| crystal | space group | theory | interband contribution to ε2 at 0.5 eV | interband contribution to ε2 at 0.75 eV | interband contribution to ε2 at 1 eV | interband contribution to ε2 at 1.25 eV | interband contribution to ε2 at 1.5 eV | interband contribution to ε2 at 2 eV |
|---|---|---|---|---|---|---|---|---|
| Mg-Ag-Zn compound MgAg₆Zn₈ | R3̄, rhombohedral | r²SCAN | 97 | 74 | 67 | 47 | 31 | 15 |